First-principles data

With r²SCAN, we obtain for Fe2CuGe (P4/mmm) a unit cell volume (16 atoms) of 197.0 Å³. Calculations on Mn4OF6 (P42/nmc) with r²SCAN yield a volume of the unit cell of 261.6 Å³ and a number of formula units Z of 2. Calculations on Al5P2As3 (Imm2) with PET-OMat-S (machine-learned potential) yield a cell volume of 448.4 Å³ and a number of atoms in the cell of 20. Calculations on In3Al2P4As (C2) with r²SCAN yield a unit cell volume of 478.2 Å³ and a number of formula units Z of 2. With PBE+U, we obtain for Ca2NiVO6 (Fm-3m) a unit-cell volume (Z = 4) of 448.8 Å³. Calculations on Cs2RbNbSe4 (P21/c) with HSEsol yield a volume of the unit cell (Z = 4) of 1191 Å³. Calculations on YBiO (R-3m) with r2SCAN+rVV10 yield a conventional cell volume (hexagonal axes, 18 atoms) of 425.5 Å³. With r2SCAN+U, we obtain for VOF2 (Cc) a cell volume V of 201.3 Å³ and a number of atoms in the cell of 16. Calculations on zinc-blende InAs (F-43m) with PBE+D3 yield a unit cell volume (Z = 4) of 229.8 Å³. With r²SCAN, we obtain for AlGa3N4 (P3m1) a cell volume of 89.06 Å³ and a number of formula units Z of 1. With GGA-PBEsol, we obtain for SbO2 (Fm-3m) a cell volume V (12 atoms) of 143.6 Å³ and a volume per atom of 11.97 Å³. Calculations on ZrN (P63/mmc) with RPBE yield a volume of the unit cell of 49.30 Å³ and a number of formula units Z of 2. Calculations on Ca2Pt2Zn3Ga (Cm) with r²SCAN yield a conventional cell volume of 306.2 Å³ and a number of formula units Z of 2. Calculations on Na3As-type Na3Sb with GGA-PBEsol yield a volume of the unit cell (8 atoms) of 230.7 Å³. With SevenNet-0 (machine-learned potential), we obtain for Ti2Nb2Co5Ni (P4/mmm) a volume of the unit cell (Z = 1) of 132.6 Å³ and a volume per atom of 13.26 Å³. With GGA-PBEsol, we obtain for KSc2NbO6 (R3) a cell volume V (hexagonal axes, Z = 3) of 378.9 Å³ and a volume per atom of 12.63 Å³. With r²SCAN, we obtain for Mg2MnBN3 (P4/mmm) a cell volume (Z = 1) of 74.90 Å³. With GGA-PBE, we obtain for Pt5InSi (P4/mmm) a unit cell volume (7 atoms) of 114.0 Å³ and a volume per atom of 16.28 Å³. Calculations on Be2SeTe (I-42d) with rSCAN yield a unit cell volume (16 atoms) of 316.7 Å³ and a volume per atom of 19.80 Å³. With LDA, we obtain for CdO (P4/nmm) a unit cell volume of 49.47 Å³, a number of atoms in the cell of 4 and a volume per atom of 12.37 Å³. Calculations on Li2AgF6 (P42/mnm) with PBE0 yield a volume of the conventional unit cell of 207.0 Å³, a number of formula units Z of 2 and a volume per atom of 11.50 Å³. Calculations on TaNbSb2O10 (Pm) with PET-OMAD-S (machine-learned potential) yield a volume of the conventional unit cell of 193.1 Å³ and a number of formula units Z of 1. Calculations on Mg16Hf7TcO32 (C2/m) with r²SCAN yield a conventional cell volume (112 atoms) of 1419 Å³ and a volume per atom of 12.67 Å³. With r2SCAN+rVV10, we obtain for TiSBr (Pmmn) a unit cell volume of 130.7 Å³ and a number of formula units Z of 2.